* Mo<sub>2</sub>Nb<sub>2</sub>Ge<sub>3</sub>Si<sub>5</sub> (Amm2, orthorhombic): DFT (PBEsol) volume of the conventional unit cell (24 atoms) 346.6 Å³, volume per atom 14.44 Å³
* HfPdCu (P4/nmm): DFT (r2SCAN) volume of the conventional unit cell 95.89 Å³, number of atoms in the cell 6, volume per atom 15.98 Å³
* ZrTaCo<sub>4</sub>Si<sub>4</sub> (C2/m, monoclinic): DFT (PBE) volume of the conventional unit cell (20 atoms) 264.8 Å³, volume per atom 13.24 Å³
* Bi<sub>32</sub>Ca<sub>15</sub>GeO<sub>64</sub> (C2/m, monoclinic): r2SCAN+rVV10 volume of the conventional unit cell (224 atoms) 3777 Å³
* Cu<sub>4</sub>PtPdCo<sub>2</sub> (P4mm, tetragonal): SevenNet-0 (machine-learned potential) volume of the conventional unit cell (8 atoms) 100.6 Å³
* In<sub>2</sub>ZnIr (P6<sub>3</sub>/mmc, hexagonal): DFT (PBEsol) volume of the conventional unit cell 145.0 Å³, number of formula units Z 2, volume per atom 18.13 Å³
* Sn2S3Te (P21/m): PET-OMAD-S+D3(BJ) (machine-learned potential) volume of the conventional unit cell 274.5 Å³, number of formula units Z 2
* Al<sub>2</sub>GaInN<sub>4</sub> (Pmm2, orthorhombic): hybrid DFT (HSE06) volume of the conventional unit cell 94.03 Å³, number of formula units Z 1, volume per atom 11.75 Å³
* Lu<sub>2</sub>BaO<sub>4</sub> (Cmcm, orthorhombic): hybrid DFT (HSE06) volume of the conventional unit cell 422.2 Å³, number of atoms in the cell 28, volume per atom 15.08 Å³
* CdHg₃SSeTe₂ (Amm2): PET-OMAD-S (machine-learned potential) volume of the conventional unit cell (16 atoms) 489.2 Å³
* Co<sub>6</sub>Nb<sub>4</sub>Ta<sub>3</sub> (R-3m, rhombohedral): DFT (r2SCAN) volume of the conventional unit cell (hexagonal axes) 548.9 Å³, number of formula units Z 3
* RuNiCu3 (I4mm): MACE-MPA-0 (machine-learned potential) volume of the conventional unit cell (Z = 2) 121.8 Å³, volume per atom 12.18 Å³